Simulation summary

According to r2SCAN, CuGeHf (I4/mmm) has a Hf-projected ⟨ωph⟩ of 125 cm⁻¹, a Cu-projected ⟨ωph⟩ of 149 cm⁻¹ and a Ge-projected ⟨ωph⟩ of 200 cm⁻¹. According to r²SCAN with HSE06 band edges, largely disordered Nb3Ba deposited on amorphous ZrO2 (remark: a learned potential made the glass; doubtful) has a hole barrier height of 4.382 eV. At the HSE06 level, ordered In0.75Ga0.25As (I4/mmm) (at 2 GPa) shows an electronic DOS in a window of about ±0.2 eV centered on the Fermi energy of 0.496 states/eV per atom. At the r²SCAN+rVV10 level, CoHfTe2 (Cmce) shows a formation enthalpy of -0.59 eV per atom. At the r²SCAN+rVV10 level, C26H36N2O12Zn3 (P-1) shows a mean atomic volume of 9.1 Å³ per atom. According to r2SCAN, the (11-2) surface of SrAg3Sb2 (C2/m) has a surface energy per unit area of 0.49 J/m². At the r²SCAN+rVV10 with HSE06 band edges level, NbSi2(0001) (P6_222) on a ZnTe(110) (F-43m) substrate (remark: this method failed a lab check: a barrier's change between two metals on one substrate) shows an electron barrier height of 1.15 eV and a hole barrier height of 0.88 eV. According to HSE06, B on Si's site next to C on Si's site in β-Si3N4 (P63/m) (remark: some electrons of B_Si–C_Si(-4) may be the host's own; B_Si–C_Si(-4) may not be converged) has a pair binding energy for B_Si^- + C_Si^3- -> (B_Si-C_Si)^4- (energy cost of separating the pair) of -0.69 eV. According to r2SCAN, Ag6Ba5 (Cmmm) has a maximum ρλ over the transport axes of 46.6 ×10⁻¹⁶ Ω m². At the EAM (force field) level, Fe7Ni2 (P-3m1) shows a lowest optical phonon frequency at Γ (imaginary shown as negative) of 116.8 cm⁻¹. According to r2SCAN, Lu(CH3ON)2(HCO2)3 (C2) (remark: signs depend on the cell's orientation) has a second-order nonlinear coefficient d16 of 0.34 pm/V, a second-order nonlinear coefficient d23 of 0.15 pm/V, a second-order nonlinear coefficient d22 of -0.12 pm/V and a second-order nonlinear coefficient d14 of 0.00 pm/V. At the r²SCAN+rVV10 with HSE06 band edges level, ZrSSe on MoSe2 shows a conduction band offset Ec(top layer) − Ec(bottom layer) of -1.08 eV. According to HSE06, HgGaAlS4 (I-4) has a calculated energy gap of 2.85 eV. At the r2SCAN level, Bi2HfMgNi2 (I-42d) (at 600 K) shows a phononic part of the thermal conductivity of 3.5 W m⁻¹ K⁻¹, a κ_lat without phonon-isotope scattering of 3.5 W m⁻¹ K⁻¹, a lattice thermal conductivity at a grain size of 100 nm of 2.5 W m⁻¹ K⁻¹, a phonon thermal diffusivity of 1.7 mm²/s, a constant-volume heat capacity of 2.06 MJ/(m³ K) and a heat-capacity-weighted relative anharmonic linewidth (% of phonon frequency) of 2.0. At the HSE06 level, N3NbSr3 (Cmcm) (on the lattice of Ca3NbN3) shows a calculated minimum direct band gap of 1.931 eV. According to r2SCAN, O4Sr2Tc (I4/mmm) (at 300 K) has a frequency below which phonons contribute 50% of κL of 78 cm⁻¹ and a frequency below which phonons contribute 90% of κL of 405 cm⁻¹. According to SG4, the (100) surface of NbRh (Pmma) (20.4 Å film) has a vacuum work function of 4.17 eV. At the PBEsol+SOC level, InNdOSe2 (P4/nmm) shows a magnetization M of 0.57 Bohr magnetons per atom. According to HSE06, K2CdSiSe4 (I-42m) has a calculated minimum direct band gap of 2.413 eV and a directional harmonic mean hole mass ⟨1/mh*⟩⁻¹ of 1.240 m_0. According to r²SCAN+rVV10, Cs2LiSb2Ti (Ibam) has a size of the Li NMR quadrupolar coupling CQ of 0.088 MHz, a highest NQR transition frequency for Li of 0.050 MHz, an EFG tensor eigenvalue Vzz for Ti of -2.61 ×10²¹ V/m², a (Vxx − Vyy)/Vzz at the Ti site of 0.89, a size of the Ti NMR quadrupolar coupling CQ of 15.6 MHz and a highest NQR transition frequency for Ti of 3.05 MHz. At the r2SCAN level, GeLa4Rh3 (Pmm2) shows a bulk modulus B of 75 GPa. At the r2SCAN level, Au6Ge2SiSr3 (P-3m1) shows a density of states at the Fermi energy of 0.36 per eV per atom. According to r2SCAN, Al3Mg2Zn (Cm) has a mean atomic volume of 18.8 Å³ per atom. According to r²SCAN shifted to the HSE06 gap, IrP3Si3 (P2_1) has a refractive index at 589 nm nearly normal to the bc plane of 4.09, an index of refraction for b-polarized light (589 nm) of 4.13 and a refractive index n for 589 nm light polarised at 10° to the c axis of 4.23. At the r²SCAN+rVV10 level, B2Cl8KTl (R-3) shows a dNN(B–Cl) of 1.85 angstrom, a dNN(K–Cl) of 3.17 angstrom and a dNN(Tl–Cl) of 3.31 angstrom. According to HSE06, the (11-20) face of AlCdSbSe (R3m) (AlCdSbSe-terminated, with AlCdSbSe beneath, from the bulk band edges) has a surface ionisation energy of 5.40 eV. At the r²SCAN+rVV10 level, the TiAl(101) (P4/mmm)/Bi2MgO6(101) (P4_2/mnm) interface (remark: this method failed a lab check: work of separation) shows a W_sep of 7.88 J/m². According to r²SCAN+rVV10, AuIn2Se4 (I-4) has an ε″ (interband, 0.5 eV) of 11, an ε″ (interband, 0.75 eV) of 9.5, an ε″ (interband, 1 eV) of 3.4, an ε″ (interband, 1.25 eV) of 1.7, an ε″ (interband, 1.5 eV) of 1.6 and an ε″ (interband, 2 eV) of 1.3. At the r2SCAN level, Ga3PdPtRhSc3 (P-6) shows a dNN(Rh–Ga) of 2.59 angstrom, a dNN(Pd–Ga) of 2.66 angstrom, a dNN(Pt–Ga) of 2.69 angstrom and a dNN(Sc–Pt) of 2.78 angstrom. At the PBEsol+DMFT level, NiPt3 (Pmmm) shows a maximum dynamically screened moment of a d shell in the paramagnetic state of 0.362 μB, a largest instantaneous d-shell moment m_inst of 1.054 μB and a quasiparticle mass renormalisation of 1.339. At the r2SCAN level, NiPdSi (P-62m) shows an energy below which phonons contribute half of the electrical resistivity at 77 K of 12 meV. According to r2SCAN, GaLa3Ni2 (P2_1/c) has an EFG tensor eigenvalue Vzz for Ga of -5.37 ×10²¹ V/m², a (Vxx − Vyy)/Vzz at the Ga site of 0.79, a size of the Ga NMR quadrupolar coupling CQ of 22.2 MHz and a highest NQR transition frequency for Ga of 12.2 MHz.